Simulation summary

With MACE-MPA-0 (machine-learned potential), we obtain for CoAg7 (I4/mmm) a cell volume V (Z = 2) of 277.0 Å³.
Calculations on RuBa2N2 (I4/mmm) with MACE-MPA-0 (machine-learned potential) yield a cell volume V (Z = 2) of 236.2 Å³.
Calculations on scheelite-type lutetium arsenate with r2SCANh yield a cell volume V of 267.4 Å³, a number of formula units Z of 4 and a volume per atom of 11.14 Å³.
With HSE06 hybrid DFT, we obtain for ZnGe2O5 (C2/c) a cell volume V (32 atoms) of 361.9 Å³ and a volume per atom of 11.31 Å³.
With vdW-DF-C09, we obtain for IrSr2O2S2 (Imm2) a cell volume V (14 atoms) of 254.3 Å³ and a volume per atom of 18.17 Å³.
Calculations on TiSi4C5 (P3m1) with optB88-vdW yield a cell volume V of 109.8 Å³, a number of formula units Z of 1 and a volume per atom of 10.98 Å³.
Calculations on Al3In3P2As4 (P3m1) with MS1 yield a cell volume V (Z = 1) of 298.8 Å³ and a volume per atom of 24.90 Å³.
With r2SCAN meta-GGA, we obtain for SnCs2H2Br4 (C2/m) a cell volume V (Z = 2) of 618.5 Å³ and a volume per atom of 34.36 Å³.
With vdW-DF-cx, we obtain for Pd2InGa (P4/mmm) a cell volume V of 64.93 Å³, a number of atoms in the cell of 4 and a volume per atom of 16.23 Å³.
Calculations on CoCu2Li2O5 (C2/m) with r2SCAN+U yield a cell volume V of 169.4 Å³ and a number of formula units Z of 2.
Calculations on CuCoFe2 (Pmmm) with GGA-PBE yield a cell volume V of 46.76 Å³, a number of atoms in the cell of 4 and a volume per atom of 11.69 Å³.
With r2SCAN+rVV10, we obtain for FeIn3Al8Sb12 (P1) a cell volume V (24 atoms) of 727.0 Å³.
Calculations on NiPtGeSi (Pm) with GGA-PBEsol yield a cell volume V of 112.6 Å³ and a number of atoms in the cell of 8.
With r2SCAN+D3(BJ), we obtain for C2H8Cl2N4Te2Zn (P-1) a cell volume V (Z = 2) of 595.6 Å³ and a volume per atom of 15.67 Å³.
With SevenNet-l3i5+D3(BJ) (machine-learned potential), we obtain for M-YTaO4 (C2/c) a cell volume V of 297.3 Å³, a number of formula units Z of 4 and a volume per atom of 12.39 Å³.
With MACE-MPA-0 (machine-learned potential), we obtain for Co5Mo (P-62m) a cell volume V of 68.61 Å³ and a number of atoms in the cell of 6.